First-principles data

r²SCAN+rVV10 shifted to the HSE06 gap predicts that SrPaCl6 (strontium protactinium chloride) in R-3 has a refractive index extrapolated to infinite wavelength of 1.70, an electronic contribution to the dielectric constant of 2.87, an index of refraction at 589 nm of 1.72, a zero-frequency electronic birefringence Δn(0) of 0.002, a Δn at 589 nm of 0.003 and an Abbe coefficient of 45. r²SCAN+D4 gives YAG (Y3Al5O12) in Ia-3d a longitudinal sound velocity of 8.65 km/s, a transverse speed of sound of 5.00 km/s and a characteristic Debye temperature Θ of 749 K. Measurements on it find a longitudinal speed of sound of 8.56 km/s (garnet), a transverse speed of sound of 4.95 km/s and a Debye temperature of 754 K (cubic, single crystal). r²SCAN+rVV10 gives IrV2O7 (iridium vanadium oxide) in P21/m an E_form of -1.9 eV atom⁻¹. r²SCAN predicts that CaIr5Zn7 in Imm2 has a CIELAB lightness L* of 80, a CIELAB a* of -2, a b* value of 5 and a C*ab of 5. r²SCAN predicts that Mg4ZnTa3N8 (magnesium zinc tantalum nitride) in R-3m has a Zn-site Vzz of 0.70 ×10²¹ V/m², a η of the EFG at Zn of 0.00, a size of the Zn NMR quadrupolar coupling CQ of 2.06 MHz, a highest nuclear quadrupole resonance frequency of zinc of 0.617 MHz, a Ta-site Vzz of 10.1 ×10²¹ V/m² and a η of the EFG at Ta of 0.48. MS1 gives the (101) face of Rb2OsO4 (rubidium osmium oxide) in I-42m (5.1 Å thick film) a conduction band minimum below the vacuum level of 2.0 eV. HSE06 predicts that an interstitial copper atom (Cu_i) in Zr16.67Si16.67O66.67 glass (at.%) (mean value for the sites sampled) (remark: this method failed its lab check; a learned potential made the glass; only 1 of 6 sites gave a value) has an Anderson effective correlation energy U for the +2 charge state of 2.34 eV. r²SCAN+rVV10 with HSE06 band edges gives ZrS2/MoSSe bilayer (remark: this method failed a lab check: barrier for holes) a VBO (MoSSe relative to ZrS2) of 1.35 eV. r²SCAN+rVV10 predicts that Pnma Ni2Si(100) on Pmn21 Cu2CdSiSe4(010) (remark: this method failed a lab check: work of separation) has an ideal work of separation (W_sep) of 1.66 J m⁻². r²SCAN predicts that the (111) face of Zr3Si2 (zirconium silicide) in P4/mbm has a surface energy σ of 2.1 J m⁻². PBEsol predicts that FeSi-type PtAl (ε_[110] = +1.5%, uniaxial) has an average volume per atom of 14 Å^3/atom. r²SCAN+U, at the ground state's structure gives CaAlBO4 in Pnma an estimated energy of the trivalent cerium 5d state below the bottom of the conduction band of 1.27 eV. r²SCAN predicts that the 193Ir Mössbauer spectrum of Mg4Ir2SnGe in P-6m2 has a ⟨δ⟩ relative to Ir metal of 0.15 mm/s. r²SCAN predicts that Y3Ag4Si4 (yttrium silver silicide) in Immm has an average interband contribution to Im(ε) in the 800–2500 nm range of 30. r²SCAN+U predicts that La3PuO7 in Cmcm has a magnetic moment of 0.3 μB/atom. r²SCAN predicts that pyrochlore Y2Rh2O7 has a computed bandgap of 0.0 eV.